Simulation summary

| Crystal | Space group | System | Functional | Result |
|---|---|---|---|---|
| ZrFeIr4 | No. 139 | double counting: fixed, kelvin: 600 | PBEsol+DMFT at 600 K with a fixed double counting | spectral weight on magnetic ions normalised to the total at the poorer edge of the DMFT energy gap, assigned 0 if there is no gap or a broad band sets it 0.0 % |
| Sr2CuO2Cl2 | No. 139 | double counting: fixed, kelvin: 600 | PBEsol+DMFT at 600 K with a fixed double counting | spectral weight on magnetic ions normalised to the total at the poorer edge of the DMFT energy gap, assigned 0 if there is no gap or a broad band sets it 0.0 % |
| KPdF3 | No. 62 | double counting: following, kelvin: 600 | PBEsol+DMFT at 600 K | spectral weight on magnetic ions normalised to the total at the poorer edge of the DMFT energy gap, assigned 0 if there is no gap or a broad band sets it 74 % |
| MnAs2O6 | P-31m | - | PBEsol+DMFT at 600 K | spectral weight on magnetic ions normalised to the total at the poorer edge of the DMFT energy gap, assigned 0 if there is no gap or a broad band sets it 0.0 %; DMFT lasting moment m averaged over the Mn sites 4.9 μB |
| Sr2MnGaO5 | No. 46 | - | PBEsol+DMFT at 600 K | spectral weight on magnetic ions normalised to the total at the poorer edge of the DMFT energy gap, assigned 0 if there is no gap or a broad band sets it 60 %; DMFT lasting moment m averaged over the Mn sites 3.9 μB |
| LiCrO2 | Cmc21 | double counting: following, kelvin: 600 | PBEsol+DMFT at 600 K | spectral weight on magnetic ions normalised to the total at the poorer edge of the DMFT energy gap, assigned 0 if there is no gap or a broad band sets it 80 %; DMFT lasting moment m averaged over the Cr sites 2.9 μB |
| Co2IrPd2 | No. 139 | u: 6.8, double counting: fixed, kelvin: 600 | PBEsol+DMFT at 600 K with U = 6.8 eV and a fixed double counting | spectral weight on magnetic ions normalised to the total at the poorer edge of the DMFT energy gap, assigned 0 if there is no gap or a broad band sets it 0.0 % |
| Hf2Re3Fe | P63/mmc | double counting: fixed, kelvin: 600 | PBEsol+DMFT at 600 K with a fixed double counting | spectral weight on magnetic ions normalised to the total at the poorer edge of the DMFT energy gap, assigned 0 if there is no gap or a broad band sets it 0.0 % |
| Ti3Sb | No. 223 | double counting: fixed, kelvin: 600 | PBEsol+DMFT at 600 K with a fixed double counting | spectral weight on magnetic ions normalised to the total at the poorer edge of the DMFT energy gap, assigned 0 if there is no gap or a broad band sets it 0.0 % |
| MnV2O4 | I41/a | double counting: following, kelvin: 1200 | PBEsol+DMFT at 1200 K | spectral weight on magnetic ions normalised to the total at the poorer edge of the DMFT energy gap, assigned 0 if there is no gap or a broad band sets it 85 % |
| CrBr3 | No. 148 | double counting: following, kelvin: 600 | PBEsol+DMFT at 600 K | spectral weight on magnetic ions normalised to the total at the poorer edge of the DMFT energy gap, assigned 0 if there is no gap or a broad band sets it 62 %; DMFT lasting moment m averaged over the Cr sites 3.1 μB |
| MnPoBr6 | R3 | double counting: following, kelvin: 600 | PBEsol+DMFT at 600 K | spectral weight on magnetic ions normalised to the total at the poorer edge of the DMFT energy gap, assigned 0 if there is no gap or a broad band sets it 0.0 % |
| Fe9Ir7 | No. 221 | double counting: fixed, kelvin: 600 | PBEsol+DMFT at 600 K with a fixed double counting | spectral weight on magnetic ions normalised to the total at the poorer edge of the DMFT energy gap, assigned 0 if there is no gap or a broad band sets it 0.0 % |
| Fe2CoRhIr2 | No. 164 | double counting: fixed, kelvin: 600 | PBEsol+DMFT at 600 K with a fixed double counting | spectral weight on magnetic ions normalised to the total at the poorer edge of the DMFT energy gap, assigned 0 if there is no gap or a broad band sets it 0.0 % |
| KNaTi2O4 | No. 166 | u: 5.1, double counting: following, kelvin: 600 | PBEsol+DMFT at 600 K with U = 5.1 eV | spectral weight on magnetic ions normalised to the total at the poorer edge of the DMFT energy gap, assigned 0 if there is no gap or a broad band sets it 0.0 % |
| Ni3HgN | No. 221 | - | PBEsol+DMFT at 600 K with a fixed double counting | spectral weight on magnetic ions normalised to the total at the poorer edge of the DMFT energy gap, assigned 0 if there is no gap or a broad band sets it 0.0 % |
| LaNiO2 | P4/mmm | double counting: fixed, kelvin: 600 | PBEsol+DMFT at 600 K with a fixed double counting | spectral weight on magnetic ions normalised to the total at the poorer edge of the DMFT energy gap, assigned 0 if there is no gap or a broad band sets it 0.0 % |
| Mn10Al11Si9 | P4 | double counting: fixed, kelvin: 600 | PBEsol+DMFT at 600 K with a fixed double counting | spectral weight on magnetic ions normalised to the total at the poorer edge of the DMFT energy gap, assigned 0 if there is no gap or a broad band sets it 0.0 %; DMFT lasting moment m averaged over the Mn sites 0.2 μB |
| ThMnSbN | No. 129 | double counting: following, kelvin: 600 | PBEsol+DMFT at 600 K | spectral weight on magnetic ions normalised to the total at the poorer edge of the DMFT energy gap, assigned 0 if there is no gap or a broad band sets it 18 % |
| Ni3Ga | No. 221 | double counting: fixed, kelvin: 600 | PBEsol+DMFT at 600 K with a fixed double counting | spectral weight on magnetic ions normalised to the total at the poorer edge of the DMFT energy gap, assigned 0 if there is no gap or a broad band sets it 0.0 % |
| K2Mn2O3 | No. 14 | - | PBEsol+DMFT at 600 K | spectral weight on magnetic ions normalised to the total at the poorer edge of the DMFT energy gap, assigned 0 if there is no gap or a broad band sets it 0.0 % |
| MnPdGa4 | P42/mmc | double counting: fixed, kelvin: 600 | PBEsol+DMFT at 600 K with a fixed double counting | spectral weight on magnetic ions normalised to the total at the poorer edge of the DMFT energy gap, assigned 0 if there is no gap or a broad band sets it 0.0 % |
| Ti4Mn4H | No. 123 | double counting: fixed, kelvin: 600 | PBEsol+DMFT at 600 K with a fixed double counting | spectral weight on magnetic ions normalised to the total at the poorer edge of the DMFT energy gap, assigned 0 if there is no gap or a broad band sets it 0.0 % |
| Sr4Fe4O11 | No. 123 | double counting: following, kelvin: 600 | PBEsol+DMFT at 600 K with no U on the anions | spectral weight on magnetic ions normalised to the total at the poorer edge of the DMFT energy gap, assigned 0 if there is no gap or a broad band sets it 0.0 % |